DFT results

compound	space group	theory	result
Li8SO3	Pm-3m	DFT-r2SCAN	unit cell volume 116.9 Å³; number of atoms in the cell 12
Ir2Co5	R-3m	PET-OMat-S (machine-learned potential)	unit cell volume (hexagonal axes) 257.4 Å³; number of formula units Z 3; volume per atom 12.26 Å³